DFT results

Ag2BaTe2 (P-1, No. 2) by r²SCAN+rVV10 => C45 0.8 GPa, C46 -3.3 GPa, C56 -3.7 GPa